DFT results

Task: estimate the PBEsol result for MgTaRuIr (space group F4̄3m).
Answer: conventional cell volume (16 atoms) 239.7 Å³ and volume per atom 14.98 Å³

Task: estimate the r²SCANh result for BeZnSi₂P₄ (space group I4̄).
Answer: unit cell volume (16 atoms) 283.8 Å³ and volume per atom 17.74 Å³